Computed values

Q: What does PBEsol give for a V_O (q = 0) center (site 2 of 3) in Hf3O8Sn in C2/m (pure-element reservoirs, 36-atom supercell)?
A: The formation enthalpy is 4.50 eV.

Q: What does r2SCAN give for a V_Ba (q = 0) center in Ba2BiO6Ta in C2/m (in the barium-rich limit)?
A: The formation enthalpy is 6.83 eV.

Q: What does r2SCAN give for an In_i (q = 0) center in Ga2In5P3Sb4 in Cm (pure-element reservoirs, 42-atom supercell)?
A: The formation enthalpy is 1.10 eV.

Task: estimate the OFR2 result for a neutral Ce vacancy in CeO in Fm-3m (32-atom cell, Ce-rich) (remark: doubtful: it includes the strain energy of another functional's geometry).
Answer: formation enthalpy 2.80 eV

Q: What does r2SCAN give for a V_Zr (q = 0) center (site 2 of 2) in MgPd12Zr3 in P4/mmm (pure-element reservoirs, 32-atom supercell)?
A: The formation enthalpy is 5.20 eV.

Q: What does PET-OMAD-S (machine-learned potential) give for a V_Pt (q = 0) center (next to 1 P) in PPt6Y2 in C2/m (pure-element reservoirs, 36-atom supercell)?
A: The formation enthalpy is 1.70 eV.

Q: What does r2SCAN give for an O_i (q = 0) center in double perovskite La2LiO6Ru (pure-element reservoirs, 40-atom supercell) (remark: not the ground state)?
A: The formation enthalpy is 1.65 eV.

Task: estimate the r2SCAN+SOC result for a Sb_Pd (q = 0) center (site 3 of 3) in Ca2Pd3Sb4 in I4/mmm (pure-element reservoirs, 36-atom supercell) (remark: doubtful: it includes the strain energy of another functional's geometry).
Answer: formation enthalpy 2.48 eV

Task: estimate the HSE06 result for a neutral H interstitial in PdCu2 in I4/mmm (27-atom cell, Pd-rich) (remark: doubtful: it includes the strain energy of another functional's geometry).
Answer: formation enthalpy 0.21 eV

Q: What does PBEsol give for a V_N (q = 0) center in HfNZr2 in Cmc21 (pure-element reservoirs, 32-atom supercell)?
A: The formation enthalpy is 4.14 eV.

Task: estimate the MACE-MPA-0 (machine-learned potential) result for a neutral Cu vacancy in Ba2CuN2 in I4/mmm (25-atom cell, from the pure elements).
Answer: formation enthalpy 2.22 eV

Q: What does PBEsol give for a V_Re (q = 0) center in ReSSe in I-4m2 (pure-element reservoirs, 24-atom supercell)?
A: The formation enthalpy is 3.05 eV.

Task: estimate the r2SCAN result for a V_Ta (q = 0) center in MoNTa in P4/nmm (in the tantalum-rich limit).
Answer: formation enthalpy 2.18 eV

Task: estimate the HSE06 result for a V_In (q = 0) center (next to 4 In and 8 Sc) in In3Sc2 in P4/m (supercell size: 30 atoms, chemical potential limit: Sc-rich) (remark: doubtful: it includes the strain energy of another functional's geometry).
Answer: formation enthalpy 1.40 eV

Q: What does r2SCAN give for a neutral O vacancy in CaAs2O6 in P-31m (O-rich)?
A: The formation enthalpy is 4.18 eV.

Task: estimate the r2SCAN result for a v_O (q = 0) center in columbite-type MgO6V2 (8d (0.25, 0.36, 0.4), O-rich chemical potentials).
Answer: formation enthalpy 3.22 eV

Task: estimate the PBEsol result for a neutral Mg vacancy in MgHfCuZn in F-43m (32-atom cell, from the pure elements).
Answer: formation enthalpy 2.29 eV

Task: estimate the r2SCAN result for a neutral B interstitial in Ti2B3 in Cmcm (50-atom cell, B-rich).
Answer: formation enthalpy 2.75 eV

Q: What does PBEsol give for a Zn_Mg (q = 0) center in Mg2Te5Zn3 in I-4m2 (pure-element reservoirs, 30-atom supercell)?
A: The formation enthalpy is 0.82 eV.

Q: What does r2SCAN give for a V_Ni (q = 0) center in Ge4Ni3OsPm2 in P-4m2 (Wyckoff position 2g (0, 0.5, 0.62), Ni-rich limit)?
A: The formation enthalpy is 1.26 eV.

Task: estimate the PET-OMAD-S (machine-learned potential) result for a Ta_Nb (q = 0) center (site 6 of 6) in C3N4Nb6Ta in Cm (pure-element reservoirs, 42-atom supercell).
Answer: formation enthalpy -0.05 eV

Q: What does SOGGA give for a H_i (q = 0) center in S2Sc3Si in Immm (pure-element reservoirs, 30-atom supercell) (remark: doubtful: it includes the strain energy of another functional's geometry)?
A: The formation enthalpy is 0.20 eV.

Task: estimate the r2SCAN+rVV10 result for a neutral Sb vacancy in InGa4Sb5 in R3m (site 3a at 0 0 0.65, Sb-rich).
Answer: formation enthalpy 1.49 eV

Task: estimate the PET-MAD-S 1.6 (machine-learned potential) result for a Te_Sn (q = 0) center in MoSnTe4 in P-6m2 (pure-element reservoirs, 24-atom supercell) (remark: doubtful: it includes the strain energy of another functional's geometry).
Answer: formation enthalpy 0.43 eV